Calculated properties

We ran HSEsol on a (010) slab of Ir5Pt (Cmmm) (film thickness 5.8 Å) and found that its calculated energy band gap is 0.0 eV. We ran HSE06 + SOC on ZnMoN2 (P6_3mc) and found that its largest eigenvalue of the hole effective mass tensor is 0.59 m_0, its m_dh* is 0.55 m_0 and its valence-band effective DOS at 300 K is 1e+19 cm⁻³. When LuFBr2 (Immm) is calculated with M06-SX, the calculated energy band gap is 5.4 eV. We ran r2SCAN+rVV10 on NbBr4Cl (P-1) and found that its atomic volume is 30 Å³/atom. We ran PBEsol on PrBi7Ti6O24 (P1) and found that its PBEsol band gap excluding f states (at the Hubbard-I valence) is 2.5 eV. We ran HSE06 on Sr2TaWO6 (Fm-3m) and found that its calculated min. direct gap is 1.19 eV. We ran PBEsol+SOC on Pt5CuP (P4/mmm) and found that its N(E) within ~0.2 eV of E_F is 0.759 states/eV per atom. We ran r²SCAN on a random alloy of V0.75Mg0.25B2 (P6/mmm) and found that its alloy formation energy relative to the end members is 5.3 meV/atom, its enthalpic interaction parameter is 0.086 eV per shared site, its ρ is 4.53 g/cm³ and its excess volume relative to Vegard's law is -1.6 %. We ran r2SCAN+rVV10 on Rb3La2PrTe6 (C2/m) and found that its nearest-neighbour bond length d(Pr–Te) is 3.22 Å, its nearest-neighbour bond length d(La–Te) is 3.24 Å and its nearest-neighbour bond length d(Rb–Te) is 3.64 Å. When CrAm2TaO6 (C2/m) is calculated with r2SCAN+U, the ⟨V_Bader⟩(Cr) is 7.5 Å3, the ⟨V_Bader⟩(Am) is 18.4 Å3, the ⟨V_Bader⟩(Ta) is 9.0 Å3 and the ⟨V_Bader⟩(O) is 11.5 Å3. When Pt2NiAl (Cmmm) is calculated with r²SCAN, the calculated band gap with SOC is 0.00 eV. When hole self-trapping in Bi12SnO20 (I23) is calculated with r²SCAN, the trapping energy E_trap is 0.27 eV, the trap level above the valence band edge is 1.02 eV and the strain energy of the distorted lattice is 0.75 eV. When CaHfS3 (Pnma) (at 600 K) is calculated with r²SCAN, the κ_ph ∥ a is 1.3 W/(m K), the b-direction phonon thermal conductivity k_ph is 1.4 W/(m K) and the phonon thermal conductivity parallel to c is 1.2 W/(m K). We ran r²SCAN on Ba2ZnSi2O7 (C2/c) and found that its largest eigenvalue of κ_lat (r2SCAN, phonon BTE, T = 300 K) is 3.80 W/(m K). When a pair made of a vacancy on the Se sublattice and a vacancy on the Zn sublattice in zinc selenide (ZnSe) is calculated with HSE06 (remark: the host may rearrange around v_Se–v_Zn(+2)), the ε(+/2+) − E_v is 0.07 eV and the E_c − ε(+/2+) is 2.35 eV. When CrTaO4 (Cmmm) is calculated with r2SCAN+U, the energy offset ΔE to the next same-spin valence band is 0.79 eV.